DFT results

| Crystal | Space group | System | Functional | Remark | Result |
|---|---|---|---|---|---|
| AcCeRb2S4 | P2/m, no. 10 | - | r²SCAN+rVV10 | - | spontaneous magnetization 0.047 T |
| Al4Ba7Sb9 | Pmmn, no. 59 | (110) surface plane, terminated by a half layer of Sb, with Ba beneath | r²SCAN+rVV10 | - | WF 3.6 eV |
| Ca2CuIr | P4/mmm, no. 123 | iridium-193 Mössbauer spectra | r²SCAN | - | isomer shift at Ir nuclei with respect to a metallic Ir absorber 1.23 mm/s |
| DyO4Pa | Fd-3m, no. 227 | (110) surface plane | r²SCAN | 4f levels left out | valence band maximum below the vacuum level 5.3 eV |